| crystal | space group | system | functional | remark | result |
|---|---|---|---|---|---|
| AuCu2In | No. 164 | - | DFT (PBEsol) | - | density 11.55 g/cm³; mean distance to the nearest neighbour 2.665 Å; lattice constant a 2.966 Å; lattice constant c 8.284 Å; mean distance from the Cu site to its 12 nearest neighbours 2.827 Å |
| Mg5Hg3Sb | No. 193 | - | DFT (PBEsol) | - | density 7.20 g/cm³; states at Fermi level 0.32 per eV per atom |
| ordered Mg0.5Zn0.5O | No. 123 | - | DFT (PBEsol) | - | mean electron effective mass 0.24 electron masses |
| BaGdMoO4 | No. 63 | - | r2SCAN+U | - | largest atomic moment 6.82 μB; magnetisation 0.00 T; lead of parallel spins over the best other order -119.9 meV per magnetic atom |
| ordered Ge0.5Si0.5C | No. 160 | - | revTPSS | doubtful: the gap is so narrow that the bands may be crossed or inverted | calculated band gap 0.09 eV |
| MgCo4Sn | No. 216 | - | DFT (PBEsol) | - | largest atomic moment 1.36 μB; magnetisation 0.78 T; size of the spin polarisation at Fermi level 74 %; lead of parallel spins over the best other order 30 meV per magnetic atom |
| Mn2OF3 | No. 74 | - | spin-polarised G0W0@HSE06 (with PBE+U's spin-orbit coupling added) | - | splitting of the conduction edge between the spins by G0W0 from HSE06 with spin-orbit coupling 2.39 eV; band gap by G0W0 from HSE06 with spin-orbit coupling 2.38 eV; margin from the conduction edge up to the lowest empty d level by G0W0 from HSE06 with spin-orbit coupling 0.00 eV |
| Ca6P3Br2Cl | No. 157 | - | PBE0@PBE | - | calculated band gap 3.46 eV |
| BaNi2Ge2 | No. 139 | - | r2SCAN+rVV10 | - | net magnetic moment 0.00 μB per atom |
| Li2HgHfF8 | I-4 | - | HSE06 hybrid DFT | - | calculated least direct gap 6.30 eV |
| fluorite-type CoSi2 | - | -1% uniaxial strain parallel to [110] | PET-MAD-S 1.6 (machine-learned potential) | without LO-TO splitting | highest zone-center phonon frequency 318 cm⁻¹ |
| Y2RhSi2 | No. 12 | - | r2SCAN meta-GGA | - | largest atomic moment 0.17 μB; magnetisation 0.07 T; size of the spin polarisation at Fermi level 29 %; lead of parallel spins over the best other order 12 meV per magnetic atom |
| CaY2Te2Se | No. 71 | - | r2SCAN+rVV10, for the best-conducting or the mean polarisation | - | energy of the lowest plasmon for the best-conducting or the mean polarisation 1.89 eV |
| FeAs2 | No. 58 | - | DFT (PBEsol) | doubtful: the gap is so narrow that the bands may be inverted | mean electron effective mass 1.43 electron masses |
| BiPSeTe2 | - | two-dimensional structure | DFT-LDA | - | hole mass (harmonic mean over directions) 0.255 m_e; mean in-plane Young's modulus of the sheet 80.45 N/m |
| RbLaO2 | No. 166 | point defect S(O), 1/14 substitution | DFT (PBE) | - | lattice constant a 3.794 Å; lattice constant c 20.16 Å; mean distance from the doped site to its 3 nearest neighbours 2.911 Å; change in volume per atom 3.928 % |